Calculated properties

LaY$_2$ScS$_4$ [No. 10] / r2SCAN / fraction of daylight transmitted by a 10-nm-thick film 76 % / hyperbolic bandwidth 0.00 eV / interband ε$_2$ averaged over 800–2500 nm 4.3
CaYS$_2$ [No. 194] / r2SCAN / fraction of daylight transmitted by a 10-nm-thick film 83 % / hyperbolic bandwidth 0.00 eV / interband ε$_2$ averaged over 800–2500 nm 7.4